Calculated properties

Formula	Space group	Case	Functional	Remark	Result
Tl3Sc2CrS6	C2/m	-	r²SCAN	-	average spin moment per Cr atom including induced moments 3 Bohr magnetons
WTiMo2Te8	Pmm2	-	r2SCAN+rVV10	doubtful: the cell's symmetry or starting geometry may have kept it from a lower structure	density of states N(E) averaged over approximately E_F ± 0.4 eV 0.442 states/eV per atom
monoclinic IrAuSe4	#10	-	r²SCAN	-	E_above_hull 0.0 meV per atom; E_coh per atom 3.74 eV/atom; D_calc 8.82 g/cc; energy of formation including the spin-orbit interaction -0.303 eV/atom
triclinic Pb6B10O21	#2	-	r²SCAN	-	C45 -1.7 GPa; C46 -12.7 GPa; C56 11.9 GPa
tetragonal Pt2ZrMgSr	#119	-	r²SCAN	-	size of the Mg NMR quadrupolar coupling C_Q 4.64 MHz; highest ν_NQR(Mg) 1.39 MHz; EFG tensor eigenvalue V_zz for Zr 4.74 ×10²¹ V/m²; Zr-site field-gradient asymmetry parameter 0.00; size of the Zr NMR quadrupolar coupling C_Q 20.2 MHz; highest ν_NQR(Zr) 6.06 MHz
La3Cu3Sb4	I-43d	Cu vacancy, in the growth that favours it most	r2SCAN with HSE06 band edges	-	formation energy at the VBM for charge state 0 0.43 eV; formation energy at the VBM for charge state -1 0.45 eV
rhombohedral Mo2B9P13	#160	-	r²SCAN	-	theoretical energy gap 0.33 eV
monoclinic PaRbCl5	#15	-	r2SCAN+rVV10	-	m_e* 31.00 m0
tetragonal Zn2AgPt9	#123	-	r²SCAN	-	unscreened intraband plasma energy 5.22 eV; minimum unscreened ħω_p over polarizations 5.10 eV; Q_LSP (−ε′/ε″) at 633 nm 0.75; solar-weighted absorptance of an optically thick sample 27 %; visible transmittance T_vis at a film thickness of 10 nm 21 %; hyperbolic spectral bandwidth Δ(ħω) 0.00 eV
orthorhombic PdZnCuO4	#74	-	r2SCAN+U	-	O 2p PDOS per atom integrated over occupied states 5.1; occupied O 2p band center relative to the valence band maximum -3.61 eV
amorphous Zn58Ga22W20 oxide	-	-	r2SCAN+rVV10	a learned potential made the glass; this method failed its lab check; its conductivities tend to be low	thermal conductivity at 300 K from Allen-Feldman theory 0.607 W/m·K; α(300 K) 0.252 mm²/s
hexagonal Hf2S	#194	ε_biax = +2.4% in the (10-10) plane	r²SCAN	-	V/N 19.9 Å³/atom
Ti3MnIr4	P4/mmm	-	r²SCAN	-	Ti 3d PDOS per atom integrated over occupied states 2.8; normalized first moment of the occupied Ti 3d projected density of states about E_F -3.38 eV; Mn 3d PDOS per atom integrated over occupied states 5.5; normalized first moment of the occupied Mn 3d projected density of states about E_F -3.36 eV; Ir 5d PDOS per atom integrated over occupied states 8.0; normalized first moment of the occupied Ir 5d projected density of states about E_F -3.92 eV
Mg2RuSn	P63/mmc	neutral Mg-on-Ru antisite, 32-atom cell	HSE03	doubtful: the average over energy may be far from the value at the Fermi level itself, and can even change the other way	density of states N(E) averaged over approximately E_F ± 0.4 eV 0.472 states/eV per atom
cubic BaRb6I8	#225	-	r2SCAN+rVV10	-	V/N 51.8 Å³/atom
Ba2MgSeO6	Fm-3m	-2.4% biaxial strain in the (001) plane	DFT-LDA	-	E(ε) − E(0) 11.22 meV per atom; average of the two in-plane principal stresses (tension taken as positive) -6.306 GPa
triclinic MnCu6Y4S10	#2	-	r²SCAN	-	mean Bader charge on yttrium atoms 2.02 e; mean Bader charge on copper atoms 0.46 e; mean Bader charge on manganese atoms 1.27 e; mean Bader charge on sulfur atoms -1.21 e
tetragonal RhRb4GeCl12	#123	-	r2SCAN+rVV10	-	E_above_hull 0.0 meV per atom; E_coh per atom 3.23 eV/atom; D_calc 3.32 g/cc
rhombohedral MoKO2	#166	-	r2SCAN+U	-	largest local moment 1.78 Bohr magnetons; magnetic polarization J 0.00 T; energy change from FM to the most stable non-FM ordering -61 meV per magnetic atom
chalcopyrite AlCuSe2	#122	substitutional F impurity at the Se site, at the allowed chemical potentials that minimize its formation energy	r2SCAN with HSE06 band edges	-	formation energy at the VBM for charge state +1 1.07 eV; formation energy at the VBM for charge state -1 4.33 eV
orthorhombic Be2B2O5	#43	-	r²SCAN	-	formation enthalpy -2.67 eV/atom
orthorhombic Ga3Mn5	#65	-	r2SCAN+DMFT at 600 K with a fixed double counting, paramagnetic	-	paramagnetic DMFT band gap 0.0 eV; largest instantaneous local magnetic moment along one axis from DMFT 3.28 Bohr magnetons; largest long-lived local moment along one axis in paramagnetic DMFT 3.00 Bohr magnetons
orthorhombic InScBa2S5	#36	-	r2SCAN+rVV10 and r2SCAN	-	frequency of the most intense Raman mode 345 1/cm; strongest Raman peak area as % of total spectral area 10; Raman efficiency dS/dΩ of the most intense line 290 ×10⁻⁹ per cm per sr; Raman efficiency summed over all modes 2800 ×10⁻⁹ per cm per sr; isotropic average of the electronic dielectric tensor 5.54
rhombohedral SnAl3GeSb3	#160	temperature: 300	Boltzmann equation in r2SCAN+rVV10	-	isotropically averaged lattice contribution to the thermal conductivity at 300 K (vdW-corrected r2SCAN) 34.9 W/m·K; lattice thermal conductivity along the least conductive direction at 300 K (BTE, r2SCAN) 25.67 W/m·K; ratio of largest to smallest principal lattice thermal conductivity at 300 K from the phonon Boltzmann equation at the r²SCAN level 1.54; mean relative phonon linewidth at 300 K (BTE, r2SCAN) 0.31 %; wave-like tunneling fraction of the lattice thermal conductivity at 300 K from the Boltzmann transport equation with r2SCAN 0.67 %
CrN2	P-6m2	-	r²SCAN	-	V/N 7.8 Å³/atom
tetragonal Au3RhV4	#139	-	r²SCAN	doubtful: the cells may be in different spin or electronic states, so their differences needn't come from the stated change; without LO-TO splitting	top zone-centre optical mode 253 1/cm
orthorhombic Mo3TiS6Se2	#25	neutral Mo vacancy defect (next to 6 S), cell size N_atoms = 24	HSE06+D3(BJ)	doubtful: the cell, or its vacuum, may be too small for this result	density of states N(E) averaged over approximately E_F ± 0.4 eV 0.124 states/eV per atom
cubic BiPdOs	#216	-	r²SCAN	-	density of states N(E) averaged over approximately E_F ± 0.2 eV 0.574 states/eV per atom; average Fermi velocity 5.854 10⁵ m/s
BaSiF6	R-3m	P on Si's site, in the growth that favours it most	r2SCAN with HSE06 band edges	-	formation energy at the VBM for charge state +1 -4.93 eV; formation energy at the VBM for charge state 0 2.58 eV; formation energy at the VBM for charge state -1 8.45 eV
tetragonal GaPt2Zr2Sb	#122	Ga vacancy defect	HSE	-	(1+/0) thermodynamic transition level above the valence band edge 0.44 eV; (1+/0) thermodynamic transition level below the conduction band edge 0.96 eV; (0/1-) thermodynamic transition level above the valence band edge 0.85 eV; (0/1-) thermodynamic transition level below the conduction band edge 0.55 eV; (1-/2-) thermodynamic transition level above the valence band edge 0.90 eV; (1-/2-) thermodynamic transition level below the conduction band edge 0.50 eV
tetragonal CoFeMgP2	#119	-	r²SCAN	-	EFG tensor eigenvalue V_zz for Co -3.84 ×10²¹ V/m²; Co-site field-gradient asymmetry parameter 0.00; size of the Co NMR quadrupolar coupling C_Q 39.0 MHz; highest ν_NQR(Co) 8.35 MHz; EFG tensor eigenvalue V_zz for P 2.39 ×10²¹ V/m²; P-site field-gradient asymmetry parameter 0.60
La2ScRh4Sb3	P-4m2	-	r²SCAN	metallic, and in good metals electrons carry most of the heat	B/G ratio 4.29; longitudinal elastic wave velocity (v_l) 4.26 km/s; shear sound velocity 1.80 km/s; average elastic wave velocity v_m 2.03 km/s; T_D 217 K; minimum lattice contribution to the thermal conductivity 0.56 W/m·K